DFT results

- Lu2Se3 (R-3m): r2SCAN+D3(BJ) volume of the conventional unit cell (hexagonal axes) 424.2 Å³, number of atoms in the cell 15
- K2Sb2STe2Se (P1): MS-B86bl volume of the conventional unit cell 325.6 Å³, number of formula units Z 1
- Hf2ZrCoIr2Al3 (Amm2): r²SCAN volume of the conventional unit cell 297.5 Å³, number of formula units Z 2
- Ca3AlGeTe2 (R3m): r2SCAN+rVV10 volume of the conventional unit cell (hexagonal axes) 587.4 Å³, number of formula units Z 3